DFT results

* LiCuGa2O4 [P-6m2]: r²SCAN cell volume 86.44 Å³, number of formula units Z 1
* AuGeBi [P3m1, #156]: BEEF-vdW unit cell volume 75.34 Å³, number of atoms in the cell 3
* TiCu3 [Pmmn]: LDA conventional cell volume 96.46 Å³, number of formula units Z 2, volume per atom 12.06 Å³
* Ag6CdSb [Pmm2, #25]: r²SCAN cell volume (Z = 1) 149.2 Å³
* La2Cu6P5 [I4/mmm, #139]: r²SCAN unit-cell volume (26 atoms) 423.3 Å³, volume per atom 16.28 Å³
* ZrPd2Al [Immm, #71]: r²SCAN conventional cell volume 132.7 Å³, number of atoms in the cell 8
* In2ScAsS3 [Cm, #8]: PBEsol volume of the unit cell 392.0 Å³, number of formula units Z 2, volume per atom 28.00 Å³
* NaTl [Fd-3m, #227]: SevenNet-l3i5 (machine-learned potential) unit-cell volume (16 atoms) 453.3 Å³
* HfZr2Rh2CuAl3 [Amm2]: r²SCAN volume of the conventional unit cell 302.8 Å³, number of atoms in the cell 18
* Sn2SeTe [R-3m, #166]: PBEsol conventional cell volume (hexagonal axes) 341.5 Å³, number of formula units Z 3
* Cs2LiLuBr6 [Fm-3m, #225]: r2SCAN+rVV10 cell volume V 1287 Å³, number of atoms in the cell 40, volume per atom 32.18 Å³
* MoNi3Al2 [P4/mmm]: PBEsol unit cell volume (Z = 1) 72.11 Å³
* Ta8Mg [I4/mmm, #139]: r²SCAN unit cell volume 328.9 Å³, number of atoms in the cell 18
* PbO2 [Pnma, #62]: MACE-MPA-0 (machine-learned potential) unit-cell volume (12 atoms) 166.4 Å³
* AgGa2AsS2 [F222, #22]: WC cell volume 529.7 Å³, number of atoms in the cell 24, volume per atom 22.07 Å³
* Mg2CdHg2Te5 [R3m]: r²SCAN cell volume (hexagonal axes) 1043 Å³, number of formula units Z 3, volume per atom 34.77 Å³
* In4B2As3Sb3 [P3m1, #156]: r²SCAN cell volume 320.5 Å³, number of formula units Z 1
* La4SnSe3 [I4/mmm, #139]: HSE06 unit cell volume 481.3 Å³, number of atoms in the cell 16, volume per atom 30.08 Å³
* NbMn2 [P63/mmc]: revPBE+D3 volume of the conventional unit cell 153.0 Å³, number of formula units Z 4
* CrTa17N9 [P1]: r²SCAN unit cell volume 357.5 Å³, number of atoms in the cell 27
* NiAs-type IrTe: r²SCAN volume of the unit cell 81.08 Å³, number of atoms in the cell 4, volume per atom 20.27 Å³
* Mg2NdSi2 [P4/mmm, #123]: SOGGA unit cell volume 101.3 Å³, number of formula units Z 1
* MoWO6 [P4/n, #85]: AM05 unit cell volume 214.7 Å³, number of atoms in the cell 16
* orthorhombic Cs2SO4: SCAN volume of the conventional unit cell 560.3 Å³, number of formula units Z 4
* cubic SrZrO3 [Pm-3m]: PBE conventional cell volume (5 atoms) 73.01 Å³
* NaCuF3 [P-1]: r²SCAN cell volume V (20 atoms) 233.0 Å³
* Cu2ZnGeS4 [C2, #5]: PBEsol unit-cell volume (Z = 2) 291.2 Å³
* NaMg2AlSe4 [I-42m, #121]: PBEsol cell volume 417.8 Å³, number of formula units Z 2
* HfTiMnFe [F-43m, #216]: r²SCAN cell volume 251.5 Å³, number of formula units Z 4, volume per atom 15.72 Å³
* Hf5FeOs2O [P4/mmm, #123]: r²SCAN volume of the unit cell 144.2 Å³, number of atoms in the cell 9, volume per atom 16.02 Å³
* chalcopyrite CuGaSe2 [I-42d]: PBE cell volume 362.3 Å³, number of formula units Z 4
* CsNa2Ge17 [Fd-3m]: r²SCAN unit-cell volume 3771 Å³, number of atoms in the cell 160